DFT results

We ran DFT-r2SCAN on VCoPd6 (P4/mmm) and found that its computed bandgap is 0.00 eV.